Computed values

Task: estimate the DFT-r2SCAN result for CsB$_9$H$_{14}$ (cesium tetradecahydrononaborate) (P$\bar{1}$, #2).
Answer: K/μ 2.44, longitudinal wave velocity 2.85 km s⁻¹, transverse sound velocity 1.47 km s⁻¹, average sound velocity 1.64 km s⁻¹, Θ$_D$ 226 K and κ$_{min}$ 0.69 W/m-K

Q: What does r2SCAN+rVV10 give for Ba2ZnSnS5 (Cmc21)?
A: The K/μ is 2.01, the longitudinal wave velocity is 4.10 km s⁻¹, the transverse sound velocity is 2.24 km s⁻¹, the average sound velocity is 2.50 km s⁻¹, the Θ$_D$ is 254 K and the κ$_{min}$ is 0.56 W/m-K.